First-principles data

Within MACE-MPA-0 (machine-learned potential), AlCu2Ir in I4/mmm, tetragonal is found to have a lowest optical phonon frequency at Γ (imaginary shown as negative) of 114.4 cm^-1. InCu4Au in Cmmm, orthorhombic was studied in PET-OMat-S (machine-learned potential), where its lowest optical phonon frequency at Γ (imaginary shown as negative) equals -35.06 cm^-1. C2N2 in Pbca, orthorhombic (under 1 GPa pressure) was studied in r²SCAN+D3(BJ), where its lowest optical phonon frequency at Γ (imaginary shown as negative) equals 59.79 cm^-1. Within r2SCAN meta-GGA, InGa5As6 in P31m is found to have a lowest optical phonon frequency at Γ (imaginary shown as negative) of 56.51 cm^-1. BiInPd in P63mc, hexagonal was studied in HSE06 hybrid DFT, where its lowest optical phonon frequency at Γ (imaginary shown as negative) equals 34.25 cm^-1. Zn2Mg2BeTe5 in R3m, rhombohedral (+1.2% [1-100] uniaxial strain) was studied in r2SCAN meta-GGA, where its lowest optical phonon frequency at Γ (imaginary shown as negative) equals 28.41 cm^-1, its ⟨ε_∞⟩ equals 6.406 and its directionally averaged long-wavelength refractive index equals 2.531. Within r2SCAN meta-GGA, Ti6Zr3CN2 in C2/m, monoclinic (+2.4% (001) biaxial strain) is found to have a lowest optical phonon frequency at Γ (imaginary shown as negative) of 114.2 cm^-1. ZnPb3Se3Te in R3m, rhombohedral (fixed Pb3CdSe3Te cell) was studied in DFT (PBEsol) (remark: doubtful: the cell's symmetry or starting geometry may have kept it from a lower structure), where its lowest optical phonon frequency at Γ (imaginary shown as negative) equals -37.63 cm^-1. Within DFT (PBEsol), VTiNbSi6 in Fmm2, orthorhombic is found to have a lowest optical phonon frequency at Γ (imaginary shown as negative) of 128.4 cm^-1, an electron-phonon coupling constant λ of 0.383 and an electron mean free path λ (300 K) of 6.760 nm. Rb2LuGaBr6 in R-3 was studied in WC, where its lowest optical phonon frequency at Γ (imaginary shown as negative) equals 15.93 cm^-1. Within r2SCAN meta-GGA, Al2Zn3Te6 in R3, rhombohedral is found to have a lowest optical phonon frequency at Γ (imaginary shown as negative) of 45.09 cm^-1, a ⟨ε_∞⟩ of 7.285, a directionally averaged long-wavelength refractive index of 2.699 and a birefringence Δn (n_e − n_o) of 0.040. WTeO6 in R-3, rhombohedral was studied in DFT (PBEsol), where its lowest optical phonon frequency at Γ (imaginary shown as negative) equals 180.1 cm^-1, its ⟨ε_∞⟩ equals 6.032, its directionally averaged long-wavelength refractive index equals 2.456 and its birefringence Δn (n_e − n_o) equals 0.073. Within PBE0-1/3, Li4NaNBr2 in R-3m, rhombohedral is found to have a lowest optical phonon frequency at Γ (imaginary shown as negative) of 69.43 cm^-1. ordered RbAl0.25Ga0.75Si0.5Ge0.5 in Imm2, orthorhombic (+0.8% [001] uniaxial strain) was studied in r2SCAN meta-GGA, where its lowest optical phonon frequency at Γ (imaginary shown as negative) equals 46.34 cm^-1. Within DFT (PBEsol), AgTiZr in I4mm, tetragonal (+1% [100] uniaxial strain) is found to have a lowest optical phonon frequency at Γ (imaginary shown as negative) of 125.4 cm^-1. Within MEAM (force field), Pt8Co in I4/mmm, tetragonal (+1.5% biaxial strain parallel to (001), zero out-of-plane strain) is found to have a lowest optical phonon frequency at Γ (imaginary shown as negative) of 92.59 cm^-1. Within PET-OMAD-S (machine-learned potential), ordered Ta0.75Nb0.25W in P4/mmm, tetragonal is found to have a lowest optical phonon frequency at Γ (imaginary shown as negative) of 49.70 cm^-1. Within HSE06 hybrid DFT, BaPb2SnTe4 in P4/mmm is found to have a lowest optical phonon frequency at Γ (imaginary shown as negative) of -57.27 cm^-1. CuSiO3 in Pmma, orthorhombic was studied in rVV10 (remark: not the ground state), where its lowest optical phonon frequency at Γ (imaginary shown as negative) equals 48.23 cm^-1. Ti2ZrO in Cmmm, orthorhombic was studied in DFT-LDA, where its lowest optical phonon frequency at Γ (imaginary shown as negative) equals 192.5 cm^-1. SrPd2In in P63/mmc was studied in HSE06 hybrid DFT, where its lowest optical phonon frequency at Γ (imaginary shown as negative) equals 35.84 cm^-1. Within PET-OMat-S (machine-learned potential), ordered In1.5Al0.5NAs in Cm, monoclinic (fixed Ga3AlN2As2 cell) is found to have a lowest optical phonon frequency at Γ (imaginary shown as negative) of 11.84 cm^-1. Within DFT (PBEsol), GaCuNiLa in R3m, rhombohedral is found to have a lowest optical phonon frequency at Γ (imaginary shown as negative) of 85.92 cm^-1, a phonon-limited in-plane resistivity ρ_ab at 300 K of 22.10 micro-ohm cm, a phonon-limited electrical resistivity ρ_c at 300 K of 69.63 micro-ohm cm, an electron-phonon coupling constant λ of 0.493 and an electron mean free path λ (300 K) of 4.757 nm. Within BEEF-vdW, WYO4 in Cmmm, orthorhombic is found to have a lowest optical phonon frequency at Γ (imaginary shown as negative) of -27.12 cm^-1.